Calculated properties

| Crystal | Space group | Functional | Result |
|---|---|---|---|
| C2 Ta1 Ti1 | Pmmn | PBEsol+DMFT | electronic heat capacity coefficient 3.080 mJ/(mol K²) |
| V2Se3S | P-6m2 | r2SCAN+rVV10 | E$_{hull}$ 32 meV/atom; cohesive energy of the solid 4.40 eV/atom; DOS at the Fermi level 0.07 per eV per atom; γ$_{band}$ 1.02 mJ/(mol K²); mass density 5.17 g/cm³ |
| Cu7 Ir1 Zn4 | P$\bar{1}$ | DFT-r2SCAN | E$_{hull}$ 55 meV/atom; cohesive energy of the solid 3.43 eV/atom; DOS at the Fermi level 0.30 per eV per atom; γ$_{band}$ 8.4 mJ/(mol K²); mass density 10.04 g/cm³; ΔH$_f$ (incl. SOC) -0.072 eV/atom |
| HfNbMn | Imma | DFT-r2SCAN | E$_{hull}$ 50 meV/atom; cohesive energy of the solid 5.39 eV/atom; DOS at the Fermi level 0.60 per eV per atom; γ$_{band}$ 4.26 mJ/(mol K²); mass density 10.16 g/cm³; ΔH$_f$ (incl. SOC) -0.048 eV/atom |